First-principles data

HfZr3S8 (R-3m) was studied in r2SCAN+rVV10, where its m_e* in the ab plane equals 0.52 m0 and its conduction-band effective mass along c equals 0.90 m0. AgCu4F8 (C2/m) was studied in BEEF-vdW, where its highest spin moment of any atom equals 0.579 μ_B. Within r2SCAN+rVV10, Ag2CuAlTe4 (No. 82) is found to have a L* of 32, an a* (CIELAB colour) of 8, a CIELAB b* of -26 and a CIELAB chroma of 27. Within r2SCAN+rVV10, Ca3CeTh2P6 (No. 12) is found to have an average volume of calcium atoms by Bader partitioning of 14.0 Å³, an average volume of cerium atoms by Bader partitioning of 19.7 Å³, an average volume of thorium atoms by Bader partitioning of 22.0 Å³ and an average volume of phosphorus atoms by Bader partitioning of 32.7 Å³. Within r2SCAN, ZnSbF5 (No. 14) is found to have an average Bader charge of Zn of 1.54 e, an average Bader charge of Sb of 2.28 e and an average Bader charge of F of -0.76 e. CrIr3 (No. 221) (uniaxially strained by +3% along [111]) was studied in PBEsol, where its V/N equals 13.8 Å3/atom. The (010) surface of Ga3Al2As3Sb2 (Cm) (8.3 Å film) was studied in HISS+SOC, where its valence band maximum below the vacuum level equals 5.51 eV. Interstitial H in Rb5LiO2Te (P4/mmm) was studied in HSE06, where its (0/+1) defect level above the top of the valence band equals 1.85 eV, its (0/+1) defect level below the bottom of the conduction band equals 0.10 eV, its (-1/0) defect level above the top of the valence band equals 1.92 eV and its (-1/0) defect level below the bottom of the conduction band equals 0.03 eV.